Computed values

When Al3BC (P63/mmc) is calculated with r2SCAN+rVV10, the unit cell volume is 120.4 Å³ and the number of formula units Z is 2.
We ran rev-vdW-DF2 on tin monocarbide (No. 187) and found that its unit cell volume is 75.59 Å³ and its number of formula units Z is 2.
When Al3TaTi2 (No. 65) is calculated with mBEEF, the unit cell volume is 190.8 Å³, the number of atoms in the cell is 12 and the volume per atom is 15.90 Å³.
We ran DFT (r2SCAN) on FePS (P21/c) and found that its unit cell volume is 158.3 Å³ and its number of formula units Z is 4.
When ZrNbAl (P4/nmm) is calculated with SG4, the unit cell volume (Z = 2) is 113.9 Å³.
When Ba3O9Sb2Sn (No. 164) is calculated with DFT (r2SCAN), the unit cell volume (15 atoms) is 222.9 Å³.
When GeIn2Te4 (No. 4) is calculated with r2SCAN+rVV10, the unit cell volume is 1370 Å³ and the number of atoms in the cell is 42.
We ran MS1 on NaP2RbZn2 (No. 99) and found that its unit cell volume is 138.8 Å³ and its number of formula units Z is 1.
When Ba3Cu11 (No. 71) is calculated with DFT (r2SCAN), the unit cell volume is 541.5 Å³ and the number of formula units Z is 2.
When Heusler TaRu2Al (Fm-3m) is calculated with DFT (PBE), the unit cell volume is 236.4 Å³, the number of formula units Z is 4 and the volume per atom is 14.77 Å³.
When Ti2YZn9 (No. 166) is calculated with DFT (r2SCAN), the unit cell volume (hexagonal axes, 36 atoms) is 561.6 Å³ and the volume per atom is 15.60 Å³.
We ran DFT (r2SCAN) on GeLi2Mg3Si (No. 160) and found that its unit cell volume (hexagonal axes, Z = 3) is 387.2 Å³.
We ran DFT (r2SCAN) on AlCZr2 (No. 63) and found that its unit cell volume is 278.3 Å³, its number of atoms in the cell is 16 and its volume per atom is 17.40 Å³.
We ran MACE-MPA-0 (machine-learned potential) on Fe5GaGeMn (No. 38) and found that its unit cell volume (16 atoms) is 193.8 Å³.
We ran PET-OMAD-S (machine-learned potential) on Be4SeTe3 (No. 115) and found that its unit cell volume is 166.1 Å³ and its number of formula units Z is 1.
When C4Ta2Ti3 (No. 12) is calculated with DFT (r2SCAN), the unit cell volume (Z = 2) is 208.1 Å³.